Simulation summary

| Crystal | Space group | Method | Result |
|---|---|---|---|
| orthorhombic ErIrGe | Pnma, orthorhombic | r²SCAN | elastic tensor component C11 236 GPa; elastic tensor component C12 75.3 GPa; elastic tensor component C13 113 GPa; elastic tensor component C22 253 GPa; elastic tensor component C23 138 GPa; elastic tensor component C33 235 GPa |
| Cu3ZrTe4 | P-43m | r2SCAN+rVV10 | elastic tensor component C11 60.1 GPa; elastic tensor component C12 24.6 GPa; elastic tensor component C44 16.3 GPa |